Computed values

| Formula | Space group | Theory | Remark | Barrier to splitting gaseous NH3 in r2SCAN [eV] |
|---|---|---|---|---|
| TiScO (110) | P4/nmm | DFT-r2SCAN | on (110), with the saddle 0.42 eV below the gas | 0.00 |